DFT results

Task: estimate the r2SCAN with HSE06 band edges result for S on the Tl site in Tl3BS3 in #11 (4f position, fractional coordinates 0.28, 0.55, 0.67) (remark: further charges may be stable).
Answer: charge-state transition level (+/0) referenced to the VBM 0.76 eV and charge-state transition level (+/0) under the CBM 1.00 eV

Q: What does r2SCAN+rVV10 give for TiAl(101) (P4/mmm)/Nb2O5(100) (C2/c)?
A: The smallest cross-interface atomic separation is 1.79 Å and the interface dipole potential step ΔV is -0.505 eV.

Q: What does r²SCAN give for Ag2GaAlO4 in #82?
A: The root-mean-square displacement of Ag along one axis at 298 K is 0.149 Å, the root-mean-square displacement of Ga along one axis at 298 K is 0.089 Å, the root-mean-square displacement of Al along one axis at 298 K is 0.087 Å and the root-mean-square displacement of O along one axis at 298 K is 0.106 Å.

Task: estimate the r²SCAN result for SmNiSb2 in #129.
Answer: formation enthalpy -0.8 eV atom⁻¹

Task: estimate the PET-OMat-S (machine-learned potential) result for HfRhPtZn in #119.
Answer: Hill shear modulus 67.10 GPa, E_VRH 179.4 GPa, C11 229.8 GPa, C12 158.2 GPa, C13 155.2 GPa and C33 251.5 GPa

Q: What does r2SCAN+rVV10 give for a (11-20)-oriented CdGaSbTe surface in #160?
A: The E_surf is 0.5 J/m^2.

Q: What does HSE12+SOC give for LiVPtHg in #216?
A: The electron band mass is 2.54 m_0.

Task: estimate the HSE06 result for SnS2 in R-3m.
Answer: calculated band gap of the monolayer 2.46 eV

Q: What does r2SCAN+rVV10 give for Pt(111) (Fm-3m)/ZnGeO3(0001) (R-3) (remark: this method failed a lab check: work of separation)?
A: The work of separation is 1.36 J/m^2.

Q: What does r²SCAN give for TiPd4Al5 in #123?
A: The average atomic basin volume of titanium from Bader analysis is 13.3 Å3, the average atomic basin volume of palladium from Bader analysis is 21.8 Å3 and the average atomic basin volume of aluminum from Bader analysis is 9.1 Å3.

Task: estimate the PET-OMat-S (machine-learned potential) result for WNi3Pt in #8.
Answer: bulk modulus 235 GPa

Q: What does r²SCAN give for CaPaWO6 in P-31c?
A: The Js is 0.091 T.

Task: estimate the HSE06 + SOC result for holes in Ta2PtSe7 in #12.
Answer: maximum PF/τ at 300 K 0.66 ×10¹⁰ W/(m K² s), maximum PF/τ at 600 K 3.0 ×10¹⁰ W/(m K² s) and maximum PF/τ at 900 K 5.6 ×10¹⁰ W/(m K² s)

Q: What does r²SCAN give for Y2Ni4Ga3Sn in #115?
A: The plasma frequency is 4.54 eV, the vF,rms is 4.81 ×10⁵ m/s, the ρ0 × λ is 12.1 ×10⁻¹⁶ Ω m², the ħω_p,min is 3.70 eV, the ωp,max is 4.91 eV and the resistivity scaling figure of merit ρλ for the best axis is 10.1 ×10⁻¹⁶ Ω m².